DFT results

Compound  Symmetry  System  Method  Remark  Result
CdBiSb  P-1  -  r2SCAN+rVV10  -  mean Bader basin volume V_Bader of Cd 24.0 Å^3; mean Bader basin volume V_Bader of Bi 32.0 Å^3; mean Bader basin volume V_Bader of Sb 32.8 Å^3
Ga2CuAgTe2Se2  C2, monoclinic  electron transport  r2SCAN + spin-orbit coupling  The undoped crystal's own electrons and holes change the coefficient by 10 μV/K or more up to 10¹⁸ per cm³ at 900 K, and the second set's often at heavier doping and lower temperature too. Those values hang on the gap, and on giving electrons and holes the same relaxation time. r2SCAN usually makes a gap too narrow. HSE06 gives these bands a gap of 1.07 eV  Seebeck coefficient S at T = 300 K and doping concentration 1e+18 cm⁻³ -182 uV/K; Seebeck coefficient S at T = 300 K and doping concentration 1e+19 cm⁻³ -61 uV/K; Seebeck coefficient S at T = 300 K and doping concentration 1e+20 cm⁻³ -38 uV/K
C8H8Br2O2  P21/c, monoclinic  -  r2SCAN+rVV10  -  mean Bader basin volume V_Bader of C 9.8 Å^3; mean Bader basin volume V_Bader of H 6.3 Å^3; mean Bader basin volume V_Bader of O 13.9 Å^3; mean Bader basin volume V_Bader of Br 34.3 Å^3
intermetallic Rh4Fe  I4/mmm, tetragonal  -  PBEsol+DMFT  -  maximum dynamically screened moment of a d shell in the paramagnetic state 2.051 μ_B; max. instantaneous d moment 2.557 μ_B
lanthanum rhodium phosphide (LaRhP)  I41md, tetragonal  -  r2SCAN meta-GGA  -  percent a-axis strain at 1% volumetric strain 0.39; relative change in cell parameter c (%) for a relative volume change of 1% 0.22
silver manganese indium telluride (AgMnInTe3)  P1, triclinic  (100) plane strained biaxially by -3%  r2SCAN+rVV10  -  net magnetic moment μ 0.00 μB/atom
intermetallic Zr2Pd9Zn  P4/mmm, tetragonal  -  r2SCAN meta-GGA  -  bare Drude plasma energy 3.61 eV; lowest unscreened intraband plasma energy over electric-field directions 2.51 eV; first (lowest) plasmon energy 9.25 eV; solar absorptivity of the opaque material 44 %; daylight transmittance of a 10 nm film 10 %; hyperbolic window width 0.00 eV
zinc vanadium oxide (ZnVO3)  Pnma, orthorhombic  (001) slab, 5.0 Å thick film  GGA-PBEsol  -  work function 4.38 eV